DFT results

MACE-MPA-0 (machine-learned potential) run on CdPdPtGe2 (I-4m2, No. 119) (remark: doubtful: it relaxed to a cell whose proportions differ from the given one's by over 8%) finished: unit cell volume = 187.5 Å³, number of atoms in the cell = 10